Simulation summary

compound & symmetry & functional & result \\
\hline
PtPdSi2 (platinum palladium silicide) & Cc & GGA-PBE & unit cell volume 491.2 Å³; number of formula units Z 8 \\
Ca6Cu2PdAu3 & Cmmm & SevenNet-0 (machine-learned potential) & unit-cell volume 559.6 Å³; number of atoms in the cell 24; volume per atom 23.32 Å³ \\